Crystal; Space group; System; Method; Tr(κph)/3 at room temperature from the phonon Boltzmann equation at the r2SCAN level, with one atomic species assigned a different mass [W/m·K]; Phonon thermal conductivity κph in the highest-κ direction at room temperature, from the Boltzmann equation with r2SCAN and a modified mass for one element [W/m·K]; Lowest directional κL at room temperature (r2SCAN, phonon BTE, mass of one element altered) [W/m·K]; Lattice thermal conductivity anisotropy κ_max/κ_min at room temperature with one element's mass changed (BTE, r2SCAN); Orientationally averaged lattice thermal conductivity κl at room temperature with monoisotopic elements and mass substitution on one species (Peierls–Boltzmann equation, r2SCAN) [W/m·K]; Average frequency-normalised phonon broadening at room temperature from Boltzmann transport in r2SCAN with a modified mass for one element [%]
HgCdTe₂; R3m, No. 160; temperature: 300, mass of: Hg, mass: 112.4; Boltzmann equation in r2SCAN+rVV10, with Hg's mass set to 112.4; 1.37; 1.39; 1.36; 1.02; 1.38; 6.60